Computed values

Within r2SCAN, Ba2Ni5Ge4 (C2/m) is found to have a superconducting gap of 0.24 meV, a gap spread of 76 %, a London penetration depth of 84 nm, a coherence length of 180 nm, a Sommerfeld coefficient with phonon enhancement of 24 mJ/(K² mol of formula units) and a states of both spins at Fermi level of 0.57 per eV per atom. Sc4FeIr (P4/mmm) was studied in r2SCAN, where its reflectance at 589 nm equals 48.67 %, its refractive index at 589 nm equals 2.793, its extinction coefficient at 589 nm equals 2.716, its refractive index at 193 nm equals 1.050 and its extinction coefficient at 193 nm equals 2.291. Sc3Ge (I-4) was studied in r2SCAN, where its shear modulus equals 45 GPa and its Young's modulus equals 113 GPa. Mo3V13 (Amm2) was studied in r2SCAN, where its width of hyperbolic range equals 0.00 eV and its mean interband ε2 from 800 to 2500 nm equals 30. Within r2SCAN+rVV10, LiBa2AlS4 (P21/m) is found to have a nearest neighbours (Al–S) of 2.24 Å, a nearest neighbours (Li–S) of 2.37 Å and a nearest neighbours (Ba–S) of 3.15 Å. Within MACE-MPA-0 (machine-learned potential), GaZn2Au6Hf3 (Immm) (on the lattice of Hf3Rh6Zn2Ga) is found to have a lowest optical phonon at the zone centre (negative if imaginary) of -28.83 cm⁻¹. Within r2SCAN, Ni6TiSc5 (Immm) is found to have a nearest neighbours (Ti–Ni) of 2.53 Å and a nearest neighbours (Sc–Ni) of 2.65 Å. AgCd3Ca8 (P422) was studied in PBEsol, where its volume equals 31.8 Å³ per atom. Within r2SCAN+rVV10, MnSr2S3 (Pnma) is found to have a volume of 23.7 Å³ per atom. Within r2SCAN+rVV10, the tetragonal CdSnAs2(100)/cubic InAs(100) interface, fit 3 is found to have a shortest distance across of 2.58 Å. RhNi2W (I-4m2) was studied in r2SCAN, where its reflectance (450 nm) equals 63 %, its reflectance (550 nm) equals 59 %, its reflectance (633 nm) equals 60 % and its reflectance (650 nm) equals 60 %. CdZn3Be2Se2Te4 (C2) (+2% uniaxial strain along [100]) was studied in HSE06, where its lowest optical phonon at the zone centre (negative if imaginary) equals 47.97 cm⁻¹. Within r2SCAN, Mo2InAgO8 (C2) is found to have a nearest neighbours (Mo–O) of 1.74 Å, a nearest neighbours (In–O) of 2.06 Å and a nearest neighbours (Ag–O) of 2.17 Å. C11H9F2N3O (P-1) was studied in r2SCAN+rVV10, where its distance to the next valence band equals 0.00 eV. Mn2CuRbCl8 (P-3) was studied in r2SCAN+U+rVV10, where its mean Bader basin volume (Rb) equals 27.6 Å³, its mean Bader basin volume (Cu) equals 9.6 Å³, its mean Bader basin volume (Mn) equals 13.2 Å³ and its mean Bader basin volume (Cl) equals 28.6 Å³. Within SG4, Mg5S4Te (I-4m2) (+2% biaxial strain in the (001) plane) is found to have a static dielectric constant of 7.3.